orthorhombic GeNa$_2$Zn [Cmcm]
functional: r2SCAN
formation energy from the elements: -0.2 eV per atom

MoTcRh2 [I-4m2]
functional: PBEsol
ω$_{ln}$: 18.6 meV
defect-free London length λ$_L$: 40 nm
coherence length ξ of the defect-free superconductor: 42 nm
spread of SC gap Δ(k) over the FS: 29 %
λ⟨ω²⟩: 311 meV²